| crystal | symmetry | functional | remark | result |
|---|---|---|---|---|
| cubic Ta6AlSb | Pm-3, cubic | DFT-r2SCAN | - | stiffness matrix element C11 296 GPa; stiffness matrix element C12 141 GPa; stiffness matrix element C44 39.6 GPa |
| BaMgSe2 | Cmcm | r2SCAN+rVV10 | elastically unstable | stiffness matrix element C44 -4.0 GPa; stiffness matrix element C55 22.2 GPa; stiffness matrix element C66 38.3 GPa |